Computed values

1. triclinic copper(II) selenite (CuSeO3) (P-1): r²SCAN (remark: without LO-TO splitting) highest Γ-point phonon frequency 831 cm⁻¹
2. hexagonal Zr2CSi (P6_3/mmc): PET-OMAD-S (machine-learned potential) (remark: without LO-TO splitting) highest Γ-point phonon frequency 578 cm⁻¹
3. RbBrF2 (R-3m): r²SCAN (remark: without LO-TO splitting) highest Γ-point phonon frequency 455 cm⁻¹
4. C49 zirconium disilicide, pressure: 6 GPa: r²SCAN (remark: without LO-TO splitting) highest Γ-point phonon frequency 477 cm⁻¹
5. tetragonal Ga5PAs2Sb2 (I-4m2): PET-OMAD-S+D3(BJ) (machine-learned potential) (remark: without LO-TO splitting) highest Γ-point phonon frequency 338 cm⁻¹
6. CsCl-type NiGa: r²SCAN (remark: without LO-TO splitting) highest Γ-point phonon frequency 214 cm⁻¹
7. tetragonal LuSbO4 (I4_1/a): HISS (remark: without LO-TO splitting) highest Γ-point phonon frequency 791 cm⁻¹
8. orthorhombic IrCoZn6 (Pmm2): MACE-MPA-0 (machine-learned potential) (remark: without LO-TO splitting) highest Γ-point phonon frequency 212 cm⁻¹
9. orthorhombic BaSrZnO3 (Cmcm): r²SCAN (remark: without LO-TO splitting) highest Γ-point phonon frequency 525 cm⁻¹
10. monoclinic La3Ru2Zn4 (C2/m): PBEsol (remark: without LO-TO splitting) highest Γ-point phonon frequency 207 cm⁻¹
11. tetragonal K2CdGeTe4 (I-4): SevenNet-0+D3(BJ) (machine-learned potential) (remark: doubtful: it relaxed to a cell whose proportions differ from the given one's by over 8%; without LO-TO splitting) highest Γ-point phonon frequency 204 cm⁻¹
12. cubic LiAg3 (Pm-3m), in the unit cell of PtAg3: HSE06 (remark: without LO-TO splitting) highest Γ-point phonon frequency 290 cm⁻¹